DFT results

[HSE06] MgCd4S5 in I-4, Li_Cd center: transition level above valence band (+1/-1) = 0.61 eV, transition level below conduction band (+1/-1) = 1.97 eV
[r2SCAN] BaZn3 in Cmcm (remark: metallic, and in good metals electrons carry most of the heat): bulk over shear modulus = 2.16, longitudinal sound speed = 3.46 km/s, transverse sound speed = 1.85 km/s, mean sound speed = 2.06 km/s, Debye temperature = 214 K, minimum lattice thermal conductivity = 0.48 W/(m K)
[r2SCAN+U] K2BaMnV2O8 in P-3m1: gap slope with pressure = -60.5 meV/GPa, calculated gap slope with log volume = 4.42 eV, calculated least direct gap slope with log volume = 4.10 eV, log moment slope with log volume = -0.02, hydrostatic bulk modulus = 73.1 GPa
[r2SCAN] CaAg2In2 in C2/m: elastic constant (C46) = 1.0 GPa
[PBEsol] BaSrAg2Zn2 in P-3m1, V_Zn× center, 24-atom cell, from the pure elements: formation energy = 0.5 eV
[HSE06] Pb2FeOsO6 in R3 (remark: the magnetic order is undecided): net magnetic moment = 0.2 μB per atom
[r2SCAN+rVV10] TaRh2Te6 in C2/m: states at Fermi level with spin-orbit coupling = 0.41 per eV per atom
[r2SCAN+rVV10] BaCaSb4 in Pm: elastic constant (C11) = 53.1 GPa, elastic constant (C12) = 27.9 GPa, elastic constant (C13) = 22.8 GPa, elastic constant (C22) = 76.6 GPa, elastic constant (C23) = 27.6 GPa, elastic constant (C33) = 52.0 GPa
[r2SCAN+rVV10] Pnnm RuAs2(010) on F-43m GaP(110): work of separation = 1.68 J/m², shortest distance across = 2.46 Å, interface dipole = -0.265 eV
[HSEsol] LaVO4 in P21/c: formation energy = -3.2 eV per atom
[r2SCAN] PtAlRhO6 in P-31c: net magnetic moment = 0.2 μB per atom
[SOGGA] Ti3In3Al2, thin film exposing the (10-10) face, about 13 Å thick (on the ordered crystal's own axes): density of states within about 0.2 eV of the Fermi level = 0.747 states/eV per atom
[r2SCAN] Ca2Y4Zn3 in I4/mmm, (001) surface: work function = 2.7 eV
[r2SCAN] MgScNpO6 in P-31c: field gradient Vzz (Mg) = 0.53 ×10²¹ V/m², field gradient's asymmetry (Mg) = 0.00, quadrupole coupling size (Mg) = 2.57 MHz, highest NQR line (Mg) = 0.772 MHz, field gradient Vzz (Sc) = 0.49 ×10²¹ V/m², field gradient's asymmetry (Sc) = 0.00
[r2SCAN+rVV10] Ba2ZnThTe5 in Cmc21: mean Bader basin volume (Ba) = 28.5 Å³, mean Bader basin volume (Zn) = 17.1 Å³, mean Bader basin volume (Th) = 23.9 Å³, mean Bader basin volume (Te) = 45.0 Å³
[r2SCAN+rVV10] Cs2HgS2 in C2/m: density = 4.23 g/cm³, energy above competing phases = 30 meV/atom, cohesive energy = 2.71 eV/atom
[LAK] NbSi3C4 in R3m: density of states within about 0.2 eV of the Fermi level = 0.326 states/eV per atom
[r2SCAN with HSE06 band edges] kieserite (MgSO4·H2O), Zn_Mg center, in the growth that favours it most: formation energy with Fermi level at valence band top (charge 0) = 0.10 eV, formation energy with Fermi level at valence band top (charge -1) = 7.55 eV, formation energy with Fermi level at valence band top (charge -2) = 14.31 eV
[r2SCAN and HSE06] Ag2CuZnF6 in P21/c: static dielectric constant = 9
[r2SCAN] MgRh4Ga3 in Pmmm: mean interband ε2 from 800 to 2500 nm = 22
[r2SCAN] LiGaSiO4 in Pna21, (1 1 0) surface plane, Li-terminated, with O and LiO beneath, from the bulk band edges: surface electron affinity = 2.8 eV
[r2SCAN] potassium sodalite (K4Al3Si3O12Cl): rms displacement along one axis at 298 K (K) = 0.125 Å, rms displacement along one axis at 298 K (Al) = 0.071 Å, rms displacement along one axis at 298 K (Si) = 0.070 Å, rms displacement along one axis at 298 K (O) = 0.102 Å, rms displacement along one axis at 298 K (Cl) = 0.175 Å
[r2SCAN+rVV10] C14H6CuN7 in C2221: volume = 13 Å³ per atom
[r2SCAN] ScAlGe2 in P4/mmm: colour CIELAB (L*) = 86, colour CIELAB (a*) = 1, colour CIELAB (b*) = 3, colour CIELAB (C*) = 3